Calculated properties

Calculations on delafossite CoPdO2 (space group R-3m) (at 600 K) with r2SCAN+U yield a phonon frequency below which 50% of the heat is carried of 128 cm⁻¹ and a phonon frequency below which 90% of the heat is carried of 305 cm⁻¹. With r2SCAN+rVV10, we obtain for SrMg2Bi2 (space group P-3m1, trigonal) (at a temperature of 600 K) a phonon frequency below which 50% of the heat is carried of 43 cm⁻¹ and a phonon frequency below which 90% of the heat is carried of 74 cm⁻¹. Calculations on LaTiAsO2 (space group Cmcm, orthorhombic) (at a temperature of 300 K) with r²SCAN yield a phonon frequency below which 50% of the heat is carried of 80 cm⁻¹ and a phonon frequency below which 90% of the heat is carried of 184 cm⁻¹. Calculations on Ba2Co(BO3)2 (space group C2/m) (at 600 K) with r2SCAN+U yield a phonon frequency below which 50% of the heat is carried of 63 cm⁻¹ and a phonon frequency below which 90% of the heat is carried of 266 cm⁻¹. Calculations on AsI3 (space group R-3, rhombohedral) (at a temperature of 300 K) with r2SCAN+rVV10 yield a phonon frequency below which 50% of the heat is carried of 25 cm⁻¹ and a phonon frequency below which 90% of the heat is carried of 165 cm⁻¹. Calculations on CaNbF7 (space group P21/m) (at 300 K) with r²SCAN yield a phonon frequency below which 50% of the heat is carried of 67 cm⁻¹ and a phonon frequency below which 90% of the heat is carried of 540 cm⁻¹. Calculations on spinel ZnCr2S4 (at a temperature of 300 K) with r²SCAN yield a phonon frequency below which 50% of the heat is carried of 58 cm⁻¹ and a phonon frequency below which 90% of the heat is carried of 153 cm⁻¹. With r2SCAN+U, we obtain for LiFePO4 (space group Pnma) (at 300 K) a phonon frequency below which 50% of the heat is carried of 80 cm⁻¹. With r²SCAN, we obtain for SrIn2N2 (space group P63/mmc, hexagonal) (at a temperature of 300 K) a phonon frequency below which 50% of the heat is carried of 79 cm⁻¹ and a phonon frequency below which 90% of the heat is carried of 156 cm⁻¹. With r²SCAN, we obtain for Ba2EuNbO6 (space group C2/c, monoclinic) (at a temperature of 300 K) a phonon frequency below which 50% of the heat is carried of 71 cm⁻¹ and a phonon frequency below which 90% of the heat is carried of 298 cm⁻¹. Calculations on Gd2OS2 (space group P21/c, monoclinic) (at a temperature of 600 K) with r²SCAN yield a phonon frequency below which 50% of the heat is carried of 43 cm⁻¹ and a phonon frequency below which 90% of the heat is carried of 133 cm⁻¹. With r²SCAN, we obtain for LiCaAlN2 (space group P21/c, monoclinic) (at a temperature of 300 K) a phonon frequency below which 50% of the heat is carried of 99 cm⁻¹ and a phonon frequency below which 90% of the heat is carried of 231 cm⁻¹. Calculations on BaZnMnSe3 (space group Cmcm, orthorhombic) (at a temperature of 300 K) with r2SCAN+rVV10 yield a phonon frequency below which 50% of the heat is carried of 49 cm⁻¹ and a phonon frequency below which 90% of the heat is carried of 115 cm⁻¹. Calculations on Ge3O4 (space group Pbam, orthorhombic) (at a temperature of 600 K) with r²SCAN yield a phonon frequency below which 50% of the heat is carried of 70 cm⁻¹ and a phonon frequency below which 90% of the heat is carried of 222 cm⁻¹. Calculations on Ca3Ta2O8 (space group I41/a, tetragonal) (at a temperature of 300 K) with r²SCAN yield a phonon frequency below which 50% of the heat is carried of 46 cm⁻¹ and a phonon frequency below which 90% of the heat is carried of 222 cm⁻¹. Calculations on BiTeCl (space group P63mc, hexagonal) (at a temperature of 300 K) with r2SCAN+rVV10 yield a phonon frequency below which 50% of the heat is carried of 30 cm⁻¹ and a phonon frequency below which 90% of the heat is carried of 64 cm⁻¹. Calculations on Rb2W3O9(TeO3) (space group P31c, trigonal) (at a temperature of 300 K) with r²SCAN yield a phonon frequency below which 50% of the heat is carried of 62 cm⁻¹ and a phonon frequency below which 90% of the heat is carried of 292 cm⁻¹. Calculations on brownmillerite Ca2FeGaO5 (at a temperature of 300 K) with r2SCAN+U yield a phonon frequency below which 50% of the heat is carried of 60 cm⁻¹ and a phonon frequency below which 90% of the heat is carried of 263 cm⁻¹. With r²SCAN, we obtain for Sr6BiAl(BO3)6 (space group R-3) (at 300 K) a phonon frequency below which 50% of the heat is carried of 50 cm⁻¹ and a phonon frequency below which 90% of the heat is carried of 157 cm⁻¹. With r²SCAN, we obtain for LiMoRuGa (space group F-43m) (at 600 K) a phonon frequency below which 50% of the heat is carried of 105 cm⁻¹ and a phonon frequency below which 90% of the heat is carried of 189 cm⁻¹. With r²SCAN, we obtain for Ca2RuSbO6 (space group P21/c, monoclinic) (at a temperature of 300 K) a phonon frequency below which 50% of the heat is carried of 81 cm⁻¹ and a phonon frequency below which 90% of the heat is carried of 206 cm⁻¹. Calculations on Zn2GaCr3Se8 (space group R-3m, rhombohedral) (at a temperature of 600 K) with r²SCAN yield a phonon frequency below which 50% of the heat is carried of 41 cm⁻¹ and a phonon frequency below which 90% of the heat is carried of 114 cm⁻¹. With r2SCAN+rVV10, we obtain for alpha-MgCl2 (space group R-3m) (at 300 K) a phonon frequency below which 50% of the heat is carried of 85 cm⁻¹ and a phonon frequency below which 90% of the heat is carried of 172 cm⁻¹. Calculations on Th3P4-type Th3Sb4 (at a temperature of 600 K) with r2SCAN+rVV10 yield a phonon frequency below which 50% of the heat is carried of 44 cm⁻¹ and a phonon frequency below which 90% of the heat is carried of 88 cm⁻¹.